* La4Ti5O2S12 (Amm2): r2SCAN meta-GGA closest Ti–O contact distance 1.94 Å, closest Ti–S contact distance 2.25 Å, closest La–O contact distance 2.49 Å
* hexagonal LaFe6Si6 (#191): r2SCAN meta-GGA shortest Si–Si bond length 2.32 Å, closest Fe–Si contact distance 2.44 Å, closest La–Si contact distance 2.85 Å
* monoclinic Na3RuO4 (#12): r2SCAN meta-GGA closest Ru–O contact distance 1.87 Å, closest Na–O contact distance 2.25 Å
* tetragonal Cu2AuAlS4 (#121): r2SCAN meta-GGA closest Al–S contact distance 2.26 Å, closest Cu–S contact distance 2.28 Å, closest Au–S contact distance 2.45 Å
* tetragonal HoIr2Si2 (#139): r2SCAN meta-GGA closest Ir–Si contact distance 2.39 Å, closest Ho–Si contact distance 3.11 Å
* orthorhombic K2CuSb (#63): r²SCAN+rVV10 closest Cu–Sb contact distance 2.49 Å, shortest K–K bond length 3.51 Å
* Ag3BiF8 (P2): r2SCAN meta-GGA closest Ag–F contact distance 2.11 Å, closest Bi–F contact distance 2.16 Å
* monoclinic CrTiO4 (#13): r²SCAN+U closest Cr–O contact distance 1.85 Å, closest Ti–O contact distance 1.89 Å
* RaCdP2O7 (P-1): r2SCAN meta-GGA closest P–O contact distance 1.50 Å, closest Cd–O contact distance 2.21 Å, closest Ra–O contact distance 2.73 Å
* rhombohedral Sc2HfVO6 (#146): r²SCAN+U closest Hf–O contact distance 2.04 Å, closest Sc–O contact distance 2.04 Å, closest V–O contact distance 2.16 Å
* tetragonal CaY4Al5 (#123): r2SCAN meta-GGA closest Y–Al contact distance 3.12 Å, closest Ca–Al contact distance 3.19 Å
* trigonal CsCdInCl6 (#149): r²SCAN+rVV10 closest In–Cl contact distance 2.53 Å, closest Cd–Cl contact distance 2.63 Å, closest Cs–Cl contact distance 3.43 Å